DFT results

Within DFT-r2SCAN, MgIr3B4 (space group Cmcm, No. 63) is found to have a real dielectric function ε1(633 nm) of 15 and an imaginary part of the relative permittivity at 633 nm of 14.